According to DFT (r2SCAN), Mn1 N2 Ta1 [R$\bar{3}$m] has a volume of the conventional unit cell (hexagonal axes) of 128.8 Å³ and a number of formula units Z of 3.
According to r2SCAN+D4, AgHgSI [Pmma] has a volume of the conventional unit cell (16 atoms) of 467.0 Å³.
According to rev-vdW-DF2, Ca1 Cl2 [Fm$\bar{3}$m] has a volume of the conventional unit cell (Z = 4) of 300.9 Å³.
At the DFT-PBEsol level, NbWMo2 [P4/mmm] shows a volume of the conventional unit cell (4 atoms) of 63.48 Å³.
According to DFT-PBEsol, C6 Ta5 Zr1 [P2/m] has a volume of the conventional unit cell (Z = 1) of 134.6 Å³.
At the DFT-PBEsol level, Co1 Pt1 Si1 [Pm] shows a volume of the conventional unit cell (Z = 3) of 114.0 Å³.
At the DFT-PBEsol level, Al1 Li1 Si2 Sr2 [Ibam] shows a volume of the conventional unit cell of 555.4 Å³ and a number of formula units Z of 4.
At the r2SCAN0 level, Ba2SiO4 [I-43d] shows a volume of the conventional unit cell (84 atoms) of 1414 Å³ and a volume per atom of 16.83 Å³.
According to DFT-PBEsol, ordered Zr$_{4}$NiAl$_{0.5}$Ga$_{0.5}$ [P422] has a volume of the conventional unit cell of 226.8 Å³, a number of atoms in the cell of 12 and a volume per atom of 18.90 Å³.
At the DFT (r2SCAN) level, Hf1 Ru8 Si7 [R$\bar{3}$m] shows a volume of the conventional unit cell (hexagonal axes) of 619.7 Å³, a number of formula units Z of 3 and a volume per atom of 12.91 Å³.
At the r2SCAN+U level, Hg2 Ni3 O8 Te1 [P4$_{3}$32] shows a volume of the conventional unit cell of 693.3 Å³ and a number of formula units Z of 4.
At the DFT (r2SCAN) level, Cu1 Hf1 Y1 [P4/nmm] shows a volume of the conventional unit cell of 133.2 Å³ and a number of atoms in the cell of 6.
At the DFT-PBEsol level, Ca3 Mg1 O1 S3 [Amm2] shows a volume of the conventional unit cell (Z = 2) of 326.7 Å³.
According to DFT (r2SCAN), C3 Sn5 [Cm] has a volume of the conventional unit cell (16 atoms) of 326.2 Å³ and a volume per atom of 20.39 Å³.
At the DFT (r2SCAN) level, Co4 Ga2 La1 Y2 [C2/m] shows a volume of the conventional unit cell of 337.4 Å³ and a number of atoms in the cell of 18.
At the DFT (r2SCAN) level, Hf1 P2 [I4/mcm] shows a volume of the conventional unit cell of 204.5 Å³ and a number of atoms in the cell of 12.
According to DFT-PBE, Hf1 Mo1 N3 Ti1 [P3m1] has a volume of the conventional unit cell of 63.54 Å³ and a number of formula units Z of 1.
At the DFT-PBEsol level, C1 N2 Ti2 V1 [I4mm] shows a volume of the conventional unit cell of 110.2 Å³, a number of formula units Z of 2 and a volume per atom of 9.182 Å³.
According to DFT (r2SCAN), C2 Mo1 Nd2 [P4$_{2}$/mnm] has a volume of the conventional unit cell of 352.6 Å³ and a number of atoms in the cell of 20.
At the DFT (r2SCAN) level, F6 Si1 Sr1 [R$\bar{3}$] shows a volume of the conventional unit cell (hexagonal axes) of 328.8 Å³ and a number of formula units Z of 3.
At the DFT (r2SCAN) level, Sc5FeAg4 [P4/mmm] shows a volume of the conventional unit cell (10 atoms) of 188.3 Å³.
At the PET-MAD-S 1.6 (machine-learned potential) level, Br2 Cl1 Cs3 H3 Rb3 [Cm] shows a volume of the conventional unit cell of 872.8 Å³ and a number of formula units Z of 2.
According to DFT (r2SCAN), B1 YbTe has a volume of the conventional unit cell of 247.1 Å³ and a number of formula units Z of 4.
According to DFT (r2SCAN), Co2 In1 Zr2 [P4/mbm] has a volume of the conventional unit cell (10 atoms) of 174.4 Å³.
At the DFT (r2SCAN) level, Sn2SSe [R-3m] shows a volume of the conventional unit cell (hexagonal axes, 12 atoms) of 310.1 Å³ and a volume per atom of 25.84 Å³.
At the PET-OMAD-S (machine-learned potential) level, O1 S3 Si2 [C2] shows a volume of the conventional unit cell of 244.2 Å³ and a number of atoms in the cell of 12.
At the DFT (r2SCAN) level, Ag5 Sb1 [C2/m] shows a volume of the conventional unit cell (12 atoms) of 224.4 Å³ and a volume per atom of 18.70 Å³.
According to r2SCAN+D3(BJ), C14H4S12 [P21] has a volume of the conventional unit cell (Z = 2) of 949.2 Å³.
At the PET-MAD-S 1.6 (machine-learned potential) level, ordered GaP$_{0.25}$Sb$_{0.75}$ [P$\bar{4}$3m] shows a volume of the conventional unit cell of 212.3 Å³, a number of atoms in the cell of 8 and a volume per atom of 26.53 Å³.
According to MACE-MPA-0 (machine-learned potential), Cu2CdSiTe3Se [Cm] has a volume of the conventional unit cell of 440.6 Å³, a number of formula units Z of 2 and a volume per atom of 27.54 Å³.
According to DFT (r2SCAN), O4 Pt1 Sr1 Zn1 [P2/m] has a volume of the conventional unit cell (Z = 1) of 96.58 Å³ and a volume per atom of 13.80 Å³.
At the PET-OMat-S (machine-learned potential) level, zinc-blende AlP shows a volume of the conventional unit cell (8 atoms) of 167.1 Å³.